DFT results

Task: estimate the r2SCAN with HSE06 band edges result for N on O's site in BaCl2·H2O (Pnma).
Answer: no. of unpaired e⁻ (charge +1) 0.00, no. of unpaired e⁻ (charge 0) 1 and no. of unpaired e⁻ (charge -1) 0.00

Task: estimate the r2SCAN with HSE06 band edges result for Si on the N site (Si(N)) in rhombohedral calcium cyanamide (No. 166) (remark: further charges may be stable).
Answer: no. of unpaired e⁻ (charge +3) 0.00, no. of unpaired e⁻ (charge +1) 0.00, no. of unpaired e⁻ (charge 0) 1 and no. of unpaired e⁻ (charge -1) 0.00

Task: estimate the r2SCAN with HSE06 band edges result for O on Se's site in Mg2OSe (Pmmn).
Answer: no. of unpaired e⁻ (charge +1) 1 and no. of unpaired e⁻ (charge 0) 0.00

Task: estimate the r2SCAN with HSE06 band edges result for interstitial Ba in BaSr2O3 (P-3m1) (remark: further charges may be stable).
Answer: no. of unpaired e⁻ (charge +2) 0.00 and no. of unpaired e⁻ (charge 0) 2

Q: What does r2SCAN+rVV10 with HSE06 band edges give for N on the P site (N(P)) in monoclinic SrPTe3 (No. 14)?
A: The no. of unpaired e⁻ (charge +2) is 0.00, the no. of unpaired e⁻ (charge +1) is 1, the no. of unpaired e⁻ (charge 0) is 0.00, the no. of unpaired e⁻ (charge -1) is 1 and the no. of unpaired e⁻ (charge -2) is 0.00.

Task: estimate the r2SCAN+rVV10 with HSE06 band edges result for P on the Si site (P(Si)) in tetragonal Ag2MgSiTe4 (No. 121).
Answer: no. of unpaired e⁻ (charge +1) 0.00, no. of unpaired e⁻ (charge 0) 1 and no. of unpaired e⁻ (charge -1) 0.00

Q: What does r2SCAN with HSE06 band edges give for P vacancy in beta-RuP4 (P-1) (site 2i at 0.27 0.43 0.45) (remark: further charges may be stable)?
A: The no. of unpaired e⁻ (charge 0) is 1, the no. of unpaired e⁻ (charge -2) is 1 and the no. of unpaired e⁻ (charge -3) is 0.00.

Task: estimate the r2SCAN with HSE06 band edges result for P vacancy in Zn2Ge2AsP3 (C2) (site 2b at 0 0.76 0.5) (remark: further charges may be stable).
Answer: no. of unpaired e⁻ (charge 0) 1 and no. of unpaired e⁻ (charge -1) 0.00

Task: estimate the r2SCAN with HSE06 band edges result for the Zn vacancy (V(Zn)) in triclinic AgZn3InS5 (No. 1) (Wyckoff position 1a (0.5, 0.34, 0.01)) (remark: further charges may be stable).
Answer: no. of unpaired e⁻ (charge +2) 0.00, no. of unpaired e⁻ (charge 0) 0.00, no. of unpaired e⁻ (charge -1) 1 and no. of unpaired e⁻ (charge -2) 0.00

Task: estimate the r2SCAN with HSE06 band edges result for Nb on the Hf site (Nb(Hf)) in α-hafnium tungstate (remark: further charges may be stable).
Answer: no. of unpaired e⁻ (charge +1) 0.00, no. of unpaired e⁻ (charge 0) 1, no. of unpaired e⁻ (charge -1) 2 and no. of unpaired e⁻ (charge -2) 3

Task: estimate the r2SCAN with HSE06 band edges result for Li on the Ca site (Li(Ca)) in rock-salt calcium oxide (No. 225) (remark: further charges may be stable).
Answer: no. of unpaired e⁻ (charge 0) 1 and no. of unpaired e⁻ (charge -1) 0.00

Task: estimate the r2SCAN with HSE06 band edges result for the Sn vacancy (V(Sn)) in tetragonal Be2SnGeP4 (No. 82).
Answer: no. of unpaired e⁻ (charge +1) 1 and no. of unpaired e⁻ (charge 0) 0.00